Computed values

Task: estimate the r²SCAN result for a (100)-oriented surface of Al5AgFe4 [P4/mmm] (top layer Fe4Ag, then 5 Al).
Answer: work function Φ 4.2 eV

Task: estimate the r²SCAN result for CuAsTeO6 [P-31c] (remark: elastically unstable).
Answer: 11 component of the elastic stiffness tensor in Voigt notation 230 GPa, 12 component of the elastic stiffness tensor in Voigt notation 139 GPa, 13 component of the elastic stiffness tensor in Voigt notation 43.7 GPa, 33 component of the elastic stiffness tensor in Voigt notation 119 GPa, 44 component of the elastic stiffness tensor in Voigt notation 1.3 GPa and 15 component of the elastic stiffness tensor in Voigt notation -12.2 GPa

Task: estimate the GW (G0W0@r²SCAN) result for ZnSnMg2O4 [Pmm2].
Answer: calculated direct band gap 2.712 eV

Q: What does r²SCAN give for Pt5SnGe [P4/mmm]?
A: The ⟨q_Bader⟩(Pt) is -0.42 e, the ⟨q_Bader⟩(Sn) is 1.27 e and the ⟨q_Bader⟩(Ge) is 0.81 e.

Task: estimate the LAK result for a (110)-oriented surface of AuRuTa [I4mm] (film 11.7 angstroms in thickness) (remark: doubtful: it includes the strain energy of another functional's geometry).
Answer: surface energy 1.7 J m⁻²

Q: What does r²SCAN+U give for V2MgK3F9 [P-3m1]?
A: The formation energy from the elements is -3.2 eV atom⁻¹.

Task: estimate the r²SCAN+rVV10 result for ScPoBr [Pmmn].
Answer: energy above hull (E_hull) 32 meV per atom, cohesive energy Ec 4.17 eV atom⁻¹, crystallographic density Dx 5.84 g/cm^3 and DFT+SOC formation energy -1.390 eV atom⁻¹

Q: What does r²SCAN give for Pb4KSe5 [I4/m]?
A: The current spin polarisation (positive for majority spin) is 0.00 %, the ħω_p (minimum over directions) is 1.88 eV, the largest principal plasma frequency is 2.90 eV, the ρλ is 32.6 10⁻¹⁶ Ω m², the product of bulk resistivity and mean free path along the most favourable axis is 22.4 10⁻¹⁶ Ω m² and the highest ρλ among the transport axes is 42.4 10⁻¹⁶ Ω m².

Task: estimate the r²SCAN, with HSE06's ε∞ result for Sr3Fe2O5 [Immm].
Answer: max. Gamma-point phonon frequency (incl. LO/TO splitting) 659 cm⁻¹ and Δn(0) 0.183

Task: estimate the r²SCAN with HSE06 band edges result for WSi2 on Si(111), with segregated Cl (remark: this method failed its lab check).
Answer: barrier height ΦBn 0.37 eV and barrier height ΦBp 0.75 eV

Task: estimate the r²SCAN result for Ir4Zr3Ge2Si2 [Immm].
Answer: dNN(Ir–Ge) 2.43 Å, dNN(Ir–Si) 2.46 Å, dNN(Zr–Ge) 2.86 Å and dNN(Zr–Si) 2.86 Å

Q: What does r²SCAN with HSE06 band edges give for an Y3Au2/SiGe(100) Schottky junction (remark: this method failed its lab check)?
A: The barrier height ΦBn is 0.44 eV and the barrier height ΦBp is 0.60 eV.

Task: estimate the r²SCAN result for MgNiGe2 [Cmcm].
Answer: Ni 3d PDOS at EF (states/eV/Ni atom) 0.37, Ge 4s PDOS at EF (states/eV/Ge atom) 0.10 and Ge 4p PDOS at EF (states/eV/Ge atom) 0.24

Q: What does r²SCAN give for RhRe [Pbcm]?
A: The mean atomic volume is 14 Å3/atom.

Task: estimate the r²SCAN+U result for Sn2NpLiBr8 [P2/m].
Answer: energy above hull (E_hull) 48 meV per atom and crystallographic density Dx 4.55 g/cm^3

Q: What does r²SCAN give for RbLuBeF6 [P21/m] (at 600 K)?
A: The lattice thermal conductivity is 1.3 W m-1 K-1, the isotopically pure lattice thermal conductivity is 1.3 W m-1 K-1, the lattice thermal conductivity at a grain size of 100 nm is 1.2 W m-1 K-1, the lattice component of thermal diffusivity is 0.45 mm²/s, the heat capacity at constant volume (Cv) is 2.92 MJ/(m³ K) and the heat-capacity-weighted anharmonic linewidth-to-frequency ratio in percent is 7.9.

Q: What does r²SCAN+U give for NH4MoO6I [Pna21]?
A: The mean atoms-in-molecules (AIM) basin volume for N is 16.5 Å3, the mean atoms-in-molecules (AIM) basin volume for H is 2.7 Å3, the mean atoms-in-molecules (AIM) basin volume for Mo is 9.0 Å3, the mean atoms-in-molecules (AIM) basin volume for I is 15.5 Å3 and the mean atoms-in-molecules (AIM) basin volume for O is 15.6 Å3.

Task: estimate the r²SCAN result for electron self-trapping in Mg2CaSrF8 [I-4] (remark: no self-trapped carrier was found).
Answer: self-trapping energy 0.00 eV

Task: estimate the r²SCAN result for Fe3VZr2 [R-3m].
Answer: 11 component of the elastic stiffness tensor in Voigt notation 236 GPa, 12 component of the elastic stiffness tensor in Voigt notation 70.1 GPa, 13 component of the elastic stiffness tensor in Voigt notation 70.4 GPa, 33 component of the elastic stiffness tensor in Voigt notation 202 GPa, 44 component of the elastic stiffness tensor in Voigt notation 62.8 GPa and 14 component of the elastic stiffness tensor in Voigt notation 6.6 GPa

Task: estimate the r²SCAN disordered spins result for Mn2Ge [P-62m] (transition: Curie).
Answer: mean-field TC from the disordered local moment (DLM) state 805 K

Task: estimate the a search for surface states (r²SCAN) result for Ba3Si2As4 [C2/c].
Answer: calculated extent of unoccupied surface states into the band gap 0.00 eV, calculated energy by which filled surface states extend into the bandgap 0.00 eV and calculated portion of the bandgap spanned by surface states 0.00 eV

Task: estimate the r²SCAN+U+rVV10 result for K2MoCl6 [C2/m].
Answer: density-of-states mass of conduction electrons 4.3 mₑ, NC (300 K) 2.2e+20 per cm³, separation between the lowest conduction band and the next one of the same spin 1.18 eV, hole effective mass 3.9 mₑ, mh* (DOS) 3.4 mₑ and hole effective density of states (Nv) at 300 K 1.6e+20 per cm³

Q: What does r²SCAN give for GaIr2TiCa [I-4m2]?
A: The unscreened free-carrier plasma energy ħω_p is 3.27 eV, the minimum unscreened ħω_p over polarizations is 3.12 eV, the lowest plasmon energy ħω_pl is 14.30 eV, the solar-weighted absorptance of an optically thick sample is 48 %, the luminous transmittance of a 10 nm thick film is 23 % and the hyperbolic bandwidth is 0.00 eV.

Task: estimate the r²SCAN+rVV10 and r²SCAN result for SnGaCuSe4 [I-4] (remark: signs depend on the cell's orientation).
Answer: piezoelectric coefficient e14 -0.13 C m⁻², piezoelectric coefficient e15 0.11 C m⁻², piezoelectric coefficient e31 0.05 C m⁻² and piezoelectric coefficient e36 -0.13 C m⁻²